Simulation summary

Compound  Symmetry  Theory  Result
CaMo6Se8  R-3  r²SCAN+rVV10  spin polarisation of the current, negative for the minority spin 0.00 %; root-mean-square Fermi velocity 1.37 10⁵ m/s; lowest plasma frequency of any direction 1.09 eV; resistivity times mean free path 65.5 10⁻¹⁶ Ω m²; resistivity times mean free path, along the best axis 60.6 10⁻¹⁶ Ω m²; resistivity times mean free path, along the worst axis 68.2 10⁻¹⁶ Ω m²
Bi2Sb  Imma  r²SCAN+rVV10  spin polarisation of the current, negative for the minority spin 0.00 %; root-mean-square Fermi velocity 9.69 10⁵ m/s; lowest plasma frequency of any direction 1.54 eV; resistivity times mean free path 72.6 10⁻¹⁶ Ω m²; resistivity times mean free path, along the best axis 35.9 10⁻¹⁶ Ω m²; resistivity times mean free path, along the worst axis 151.4 10⁻¹⁶ Ω m²
MoZn3  Pm-3m  r²SCAN  spin polarisation of the current, negative for the minority spin 0.00 %; lowest plasma frequency of any direction 4.02 eV; highest plasma frequency of any direction 4.02 eV; resistivity times mean free path 20.8 10⁻¹⁶ Ω m²; resistivity times mean free path, along the best axis 20.8 10⁻¹⁶ Ω m²; resistivity times mean free path, along the worst axis 20.8 10⁻¹⁶ Ω m²
Ag4CdSn  F-43m  r²SCAN  spin polarisation of the current, negative for the minority spin 0.00 %; lowest plasma frequency of any direction 5.77 eV; highest plasma frequency of any direction 5.77 eV; resistivity times mean free path 17.6 10⁻¹⁶ Ω m²; resistivity times mean free path, along the best axis 17.6 10⁻¹⁶ Ω m²; resistivity times mean free path, along the worst axis 17.6 10⁻¹⁶ Ω m²